DFT results

Pb<sub>3</sub>Ca in Pm-3m, conduction-band electrons / HSE06 + spin-orbit coupling / peak τ-scaled power factor σS²/τ at 300 K: 39 ×10¹⁰ W/(m K² s) / peak τ-scaled power factor σS²/τ at 600 K: 77 ×10¹⁰ W/(m K² s) / peak τ-scaled power factor σS²/τ at 900 K: 74 ×10¹⁰ W/(m K² s)
PbTe<sub>2</sub> in Pa-3, holes in the valence band / r2SCAN + spin-orbit coupling (remark: The undoped crystal's own electrons and holes change the coefficient by 10 μV/K or more up to 10¹⁹ per cm³ at 300 K, up to 10¹⁹ at 600 K and up to 10²⁰ at 900 K, and the second set's often at heavier doping and lower temperature too. Those values hang on the gap, and on giving electrons and holes the same relaxation time. r2SCAN can close a real gap. HSE06 gives these bands no gap) / peak τ-scaled power factor σS²/τ at 300 K: 2.0 ×10¹⁰ W/(m K² s) / peak τ-scaled power factor σS²/τ at 600 K: 7.0 ×10¹⁰ W/(m K² s) / peak τ-scaled power factor σS²/τ at 900 K: 15 ×10¹⁰ W/(m K² s)
Zn<sub>2</sub>MgF<sub>6</sub> in P4<sub>2</sub>/mnm, conduction-band electrons / HSE06 + spin-orbit coupling / peak τ-scaled power factor σS²/τ at 300 K: 3.0 ×10¹⁰ W/(m K² s) / peak τ-scaled power factor σS²/τ at 600 K: 8.2 ×10¹⁰ W/(m K² s) / peak τ-scaled power factor σS²/τ at 900 K: 15 ×10¹⁰ W/(m K² s)
tetragonal double perovskite barium holmium tantalate, conduction-band electrons / r2SCAN + spin-orbit coupling / maximum PF/τ at 300 K with a Seebeck coefficient of at least 100 μV/K in magnitude: 19 ×10¹⁰ W/(m K² s)
potassium uranate in I4/mmm, holes in the valence band / HSE06 + spin-orbit coupling / peak τ-scaled power factor σS²/τ at 300 K: 17 ×10¹⁰ W/(m K² s) / peak τ-scaled power factor σS²/τ at 600 K: 34 ×10¹⁰ W/(m K² s) / peak τ-scaled power factor σS²/τ at 900 K: 48 ×10¹⁰ W/(m K² s)
Ti<sub>3</sub>La<sub>2</sub>BaO<sub>10</sub> in Cmcm, conduction-band electrons / r2SCAN + spin-orbit coupling / maximum PF/τ at 600 K with a Seebeck coefficient of at least 100 μV/K in magnitude: 7.9 ×10¹⁰ W/(m K² s) / maximum PF/τ at 900 K with a Seebeck coefficient of at least 100 μV/K in magnitude: 12 ×10¹⁰ W/(m K² s)
BiSbTe<sub>3</sub> in R3m, conduction-band electrons / r2SCAN + spin-orbit coupling (remark: The undoped crystal's own electrons and holes change the coefficient by 10 μV/K or more up to 10¹⁹ per cm³ at 300 K, up to 10¹⁹ at 600 K and up to 10²⁰ at 900 K, and the second set's often at heavier doping and lower temperature too. Those values, of which some even have their sign reversed, hang on the gap, and on giving electrons and holes the same relaxation time. r2SCAN usually makes a gap too narrow. HSE06 gives these bands a gap of 0.06 eV) / peak τ-scaled power factor σS²/τ at 300 K: 6.7 ×10¹⁰ W/(m K² s) / peak τ-scaled power factor σS²/τ at 600 K: 22 ×10¹⁰ W/(m K² s) / peak τ-scaled power factor σS²/τ at 900 K: 47 ×10¹⁰ W/(m K² s)
ordered Sr<sub>0.25</sub>Ca<sub>0.75</sub>Te in Cmmm, conduction-band electrons / r2SCAN + spin-orbit coupling / peak τ-scaled power factor σS²/τ at 300 K: 10 ×10¹⁰ W/(m K² s) / peak τ-scaled power factor σS²/τ at 600 K: 29 ×10¹⁰ W/(m K² s) / peak τ-scaled power factor σS²/τ at 900 K: 52 ×10¹⁰ W/(m K² s)
Zr<sub>3</sub>LaF<sub>15</sub> in R3m, holes in the valence band / r2SCAN + spin-orbit coupling (remark: The holes are so heavy that they may hop rather than move in bands, which the calculation assumes) / peak τ-scaled power factor σS²/τ at 300 K: 2.7 ×10¹⁰ W/(m K² s) / peak τ-scaled power factor σS²/τ at 600 K: 2.8 ×10¹⁰ W/(m K² s) / peak τ-scaled power factor σS²/τ at 900 K: 2.8 ×10¹⁰ W/(m K² s)
Sn<sub>4</sub>CaTe<sub>5</sub> in I4/mmm, conduction-band electrons / r2SCAN + spin-orbit coupling (remark: The undoped crystal's own electrons and holes change the coefficient by 10 μV/K or more up to 10¹⁹ per cm³ at 600 K and up to 10²⁰ at 900 K, and the second set's often at heavier doping and lower temperature too. Those values, of which some even have their sign reversed, hang on the gap, and on giving electrons and holes the same relaxation time. r2SCAN usually makes a gap too narrow. HSE06 gives these bands a gap of 0.32 eV) / maximum PF/τ at 300 K with a Seebeck coefficient of at least 100 μV/K in magnitude: 6.3 ×10¹⁰ W/(m K² s)
Ag<sub>5</sub>PO<sub>4</sub>Te in P4/nmm, holes in the valence band / r2SCAN + spin-orbit coupling (remark: The undoped crystal's own electrons and holes change the coefficient by 10 μV/K or more up to 10¹⁹ per cm³ at 900 K, and the second set's often at heavier doping and lower temperature too. Those values hang on the gap, and on giving electrons and holes the same relaxation time. r2SCAN usually makes a gap too narrow. HSE06 gives these bands a gap of 1.37 eV) / maximum PF/τ at 300 K with a Seebeck coefficient of at least 100 μV/K in magnitude: 17 ×10¹⁰ W/(m K² s)
Sn<sub>3</sub>Ba<sub>2</sub>O<sub>8</sub> in C2/m, conduction-band electrons / HSE06 + spin-orbit coupling / peak τ-scaled power factor σS²/τ at 300 K: 2.6 ×10¹⁰ W/(m K² s) / peak τ-scaled power factor σS²/τ at 600 K: 7.2 ×10¹⁰ W/(m K² s) / peak τ-scaled power factor σS²/τ at 900 K: 13 ×10¹⁰ W/(m K² s)
YBa<sub>2</sub>GeS<sub>5</sub> in Cmc2<sub>1</sub>, conduction-band electrons / r2SCAN + spin-orbit coupling (remark: The undoped crystal's own electrons and holes change the coefficient by 10 μV/K or more up to 10²⁰ per cm³ at 300 K, up to 10²¹ at 600 K and up to 10²¹ at 900 K, and the second set's often at heavier doping and lower temperature too. Those values, of which some even have their sign reversed, hang on the overlap, and on giving electrons and holes the same relaxation time. r2SCAN can close a real gap. HSE06 gives these bands no gap) / peak τ-scaled power factor σS²/τ at 300 K: 0.038 ×10¹⁰ W/(m K² s)
SnAlAgTe<sub>4</sub> in I-4, holes in the valence band / r2SCAN + spin-orbit coupling (remark: The undoped crystal's own electrons and holes change the coefficient by 10 μV/K or more up to 10¹⁹ per cm³ at 900 K, and the second set's often at heavier doping and lower temperature too. Those values hang on the gap, and on giving electrons and holes the same relaxation time. r2SCAN usually makes a gap too narrow. HSE06 gives these bands a gap of 0.96 eV) / maximum PF/τ at 300 K with a Seebeck coefficient of at least 100 μV/K in magnitude: 2.7 ×10¹⁰ W/(m K² s) / maximum PF/τ at 600 K with a Seebeck coefficient of at least 100 μV/K in magnitude: 22 ×10¹⁰ W/(m K² s)
SbAsSe<sub>3</sub> in P2<sub>1</sub>/m, conduction-band electrons / HSE06 + spin-orbit coupling / maximum PF/τ at 300 K with a Seebeck coefficient of at least 100 μV/K in magnitude: 3.4 ×10¹⁰ W/(m K² s)
C<sub>3</sub>H<sub>9</sub>Li<sub>2</sub>NO<sub>7</sub>S in P-1, conduction-band electrons / r2SCAN + spin-orbit coupling (remark: The electrons are so heavy that they may hop rather than move in bands, which the calculation assumes) / peak τ-scaled power factor σS²/τ at 300 K: 2.7 ×10¹⁰ W/(m K² s) / peak τ-scaled power factor σS²/τ at 600 K: 2.1 ×10¹⁰ W/(m K² s) / peak τ-scaled power factor σS²/τ at 900 K: 1.7 ×10¹⁰ W/(m K² s)
Bi4Ti3O12 in Cc, electrons / r2SCAN + spin-orbit coupling / peak τ-scaled power factor σS²/τ at 300 K: 3.3 ×10¹⁰ W/(m K² s) / peak τ-scaled power factor σS²/τ at 600 K: 8.9 ×10¹⁰ W/(m K² s) / peak τ-scaled power factor σS²/τ at 900 K: 15 ×10¹⁰ W/(m K² s)
Cs<sub>2</sub>Te<sub>2</sub> in Pbam, conduction-band electrons / HSE06 + spin-orbit coupling / peak τ-scaled power factor σS²/τ at 300 K: 9.2 ×10¹⁰ W/(m K² s) / peak τ-scaled power factor σS²/τ at 600 K: 18 ×10¹⁰ W/(m K² s) / peak τ-scaled power factor σS²/τ at 900 K: 25 ×10¹⁰ W/(m K² s)
sodium arsenide in P6<sub>3</sub>/mmc, holes in the valence band / HSE06 + spin-orbit coupling / maximum PF/τ at 300 K with a Seebeck coefficient of at least 100 μV/K in magnitude: 11 ×10¹⁰ W/(m K² s)
Sn<sub>3</sub>PO<sub>4</sub>F<sub>3</sub> in R3, conduction-band electrons / r2SCAN + spin-orbit coupling / peak τ-scaled power factor σS²/τ at 300 K: 26 ×10¹⁰ W/(m K² s) / peak τ-scaled power factor σS²/τ at 600 K: 46 ×10¹⁰ W/(m K² s) / peak τ-scaled power factor σS²/τ at 900 K: 52 ×10¹⁰ W/(m K² s)
C<sub>6</sub>H<sub>4</sub>Ag<sub>2</sub>N<sub>4</sub> in P2<sub>1</sub>/c, holes in the valence band / HSE06 + spin-orbit coupling / peak τ-scaled power factor σS²/τ at 300 K: 6.1 ×10¹⁰ W/(m K² s)
ordered Mg<sub>0.5</sub>Cd<sub>0.5</sub>Se in R3m, holes in the valence band / r2SCAN + spin-orbit coupling / maximum PF/τ at 300 K with a Seebeck coefficient of at least 100 μV/K in magnitude: 6.7 ×10¹⁰ W/(m K² s)
Ca(SCN)<sub>2</sub>·2H<sub>2</sub>O in Pnma, holes in the valence band / HSE06 + spin-orbit coupling / peak τ-scaled power factor σS²/τ at 300 K: 21 ×10¹⁰ W/(m K² s) / peak τ-scaled power factor σS²/τ at 600 K: 37 ×10¹⁰ W/(m K² s) / peak τ-scaled power factor σS²/τ at 900 K: 47 ×10¹⁰ W/(m K² s)
Rb2SiAs2 in Ibam, electrons / HSE06 + spin-orbit coupling / peak τ-scaled power factor σS²/τ at 300 K: 15 ×10¹⁰ W/(m K² s) / peak τ-scaled power factor σS²/τ at 600 K: 38 ×10¹⁰ W/(m K² s) / peak τ-scaled power factor σS²/τ at 900 K: 56 ×10¹⁰ W/(m K² s)
In<sub>3</sub>Y<sub>2</sub>LaTe<sub>6</sub> in C2/m, conduction-band electrons / r2SCAN + spin-orbit coupling (remark: The undoped crystal's own electrons and holes change the coefficient by 10 μV/K or more up to 10¹⁸ per cm³ at 300 K, up to 10²⁰ at 600 K and up to 10²⁰ at 900 K, and the second set's often at heavier doping and lower temperature too. Those values, of which some even have their sign reversed, hang on the gap, and on giving electrons and holes the same relaxation time. r2SCAN usually makes a gap too narrow. HSE06 gives these bands a gap of 0.28 eV) / peak τ-scaled power factor σS²/τ at 300 K: 19 ×10¹⁰ W/(m K² s) / peak τ-scaled power factor σS²/τ at 600 K: 39 ×10¹⁰ W/(m K² s) / peak τ-scaled power factor σS²/τ at 900 K: 52 ×10¹⁰ W/(m K² s)
BiAsTeSe<sub>2</sub> in R3m, conduction-band electrons / r2SCAN + spin-orbit coupling (remark: The undoped crystal's own electrons and holes change the coefficient by 10 μV/K or more up to 10¹⁹ per cm³ at 600 K and up to 10¹⁹ at 900 K, and the second set's often at heavier doping and lower temperature too. Those values hang on the gap, and on giving electrons and holes the same relaxation time. r2SCAN usually makes a gap too narrow. HSE06 gives these bands a gap of 0.24 eV) / maximum PF/τ at 300 K with a Seebeck coefficient of at least 100 μV/K in magnitude: 1.5 ×10¹⁰ W/(m K² s) / maximum PF/τ at 600 K with a Seebeck coefficient of at least 100 μV/K in magnitude: 11 ×10¹⁰ W/(m K² s)
ZrOSe in P2<sub>1</sub>3, holes in the valence band / r2SCAN + spin-orbit coupling / peak τ-scaled power factor σS²/τ at 300 K: 6.4 ×10¹⁰ W/(m K² s) / peak τ-scaled power factor σS²/τ at 600 K: 17 ×10¹⁰ W/(m K² s) / peak τ-scaled power factor σS²/τ at 900 K: 30 ×10¹⁰ W/(m K² s)
Ga<sub>2</sub>HgSe<sub>2</sub> in R-3m, conduction-band electrons / r2SCAN + spin-orbit coupling / peak τ-scaled power factor σS²/τ at 300 K: 12 ×10¹⁰ W/(m K² s) / peak τ-scaled power factor σS²/τ at 600 K: 41 ×10¹⁰ W/(m K² s) / peak τ-scaled power factor σS²/τ at 900 K: 80 ×10¹⁰ W/(m K² s)
CsMgI3 in P63/mmc, electrons / HSE06 + spin-orbit coupling / peak τ-scaled power factor σS²/τ at 300 K: 5.3 ×10¹⁰ W/(m K² s) / peak τ-scaled power factor σS²/τ at 600 K: 15 ×10¹⁰ W/(m K² s) / peak τ-scaled power factor σS²/τ at 900 K: 25 ×10¹⁰ W/(m K² s)
calcium metatantalate in C2/m, conduction-band electrons / r2SCAN + spin-orbit coupling / peak τ-scaled power factor σS²/τ at 300 K: 16 ×10¹⁰ W/(m K² s) / peak τ-scaled power factor σS²/τ at 600 K: 37 ×10¹⁰ W/(m K² s) / peak τ-scaled power factor σS²/τ at 900 K: 43 ×10¹⁰ W/(m K² s)
AlAuTe<sub>2</sub> in Ibam, conduction-band electrons / HSE06 + spin-orbit coupling / maximum PF/τ at 900 K with a Seebeck coefficient of at least 100 μV/K in magnitude: 10 ×10¹⁰ W/(m K² s)
InBa<sub>2</sub>SbS<sub>5</sub> in Cmc2<sub>1</sub>, conduction-band electrons / r2SCAN + spin-orbit coupling / peak τ-scaled power factor σS²/τ at 300 K: 13 ×10¹⁰ W/(m K² s) / peak τ-scaled power factor σS²/τ at 600 K: 27 ×10¹⁰ W/(m K² s) / peak τ-scaled power factor σS²/τ at 900 K: 39 ×10¹⁰ W/(m K² s)